## NaLaCu₂P₂ in No. 164
r2SCAN meta-GGA results
energy above hull: 0.0 meV/atom
cohesive energy: 4.09 eV/atom
states at Fermi level: 0.11 per eV per atom
unenhanced Sommerfeld coefficient: 1.56 mJ/(mol K²)
density: 5.09 g/cm³

## La₂Pt₄Zn₃In in No. 115
r2SCAN meta-GGA results
energy above hull: 41 meV/atom
cohesive energy: 4.62 eV/atom
states at Fermi level: 0.47 per eV per atom
unenhanced Sommerfeld coefficient: 11.0 mJ/(mol K²)
density: 11.38 g/cm³
formation energy with spin-orbit coupling: -0.856 eV/atom

## La₂GeN in No. 63
r2SCAN meta-GGA results
energy above hull: 101 meV/atom
cohesive energy: 5.27 eV/atom
states at Fermi level: 0.50 per eV per atom
unenhanced Sommerfeld coefficient: 4.72 mJ/(mol K²)
density: 6.62 g/cm³

## skutterudite YRu₄P₁₂
r2SCAN meta-GGA results
energy above hull: 50 meV/atom
cohesive energy: 4.83 eV/atom
states at Fermi level: 0.24 per eV per atom
unenhanced Sommerfeld coefficient: 9.7 mJ/(mol K²)
density: 5.50 g/cm³